Simulation summary

compound; space group; case; theory; remark; result
InSbS3; No. 62; substitutional tin impurity at the antimony site, under the most favorable growth conditions for the defect; r2SCAN+rVV10 with HSE06 band edges; further charges may be stable; formation energy with Fermi level in mid gap 0.42 eV
RaCa2As2; No. 164; (11-20) facet, d_slab = 12.2 Å; PET-MAD-S 1.6 (machine-learned potential); -; surface energy 0.77 J/m2
Sm2Tl; No. 59; -; r²SCAN; -; "nearest neighbours (Sm–Tl) 3.10 Å; nearest neighbours (Sm–Sm) 3.21 Å"
Ta2SiSeTe; P3m1; -2% uniaxial strain along [1-100]; r2SCAN+D3(BJ); -; "density of states within about 0.2 eV of the Fermi level 0.249 states/eV per atom; energy relative to the unstrained cell 3.936 meV/atom; uniaxial stress, positive in tension -2.982 GPa"